DFT results

crystal  space group  system  functional  result
triclinic MnOs2F12  P-1  -  HSE  calculated E_g^dir 3.37 eV
TaNbVO6  P-31c  -  HSE  calculated E_g^dir 1.55 eV; calculated E_gap with SO coupling 1.47 eV
tetragonal Cd12Ge17B8O58  P-4  with r2SCAN cell and atomic positions  G₀W₀@HSE06  calculated E_g^dir 5.19 eV
TiIrO4  Pc  -  HSE  calculated E_g^dir 1.13 eV
rhombohedral PaHSe2  R3m  -  HSE  calculated E_g^dir 2.35 eV; calculated E_gap with SO coupling 1.86 eV; calculated smallest same-k valence-to-conduction gap with SOC 2.10 eV
Na2Cr2TiSe6  C2/m  -  HSE  calculated E_g^dir 1.32 eV
layered lithium cobalt oxide  R-3m  geometry optimized at the r²SCAN+U level  an optimally tuned hybrid  calculated E_g^dir 2.94 eV
orthorhombic Sr2Pb  Pnma  -  HSE  calculated E_g^dir 0.25 eV
Ba4GeAs4  P-43n  -  HSE  calculated E_g^dir 1.47 eV; calculated E_gap with SO coupling 1.38 eV
tetragonal Bi2ZnMnO6  P4mm  -  HSE  calculated E_g^dir 2.01 eV; calculated E_gap with SO coupling 1.80 eV
orthorhombic cesium chromate  Pnma  -  r2SCANh  calculated E_g^dir 4.44 eV
orthorhombic Mg2ZnS3  Cmc21  -  HSEsol  calculated E_g^dir 4.11 eV; density 2.73 g/cm³; E_hull (compound itself excluded from the hull) 43 meV atom⁻¹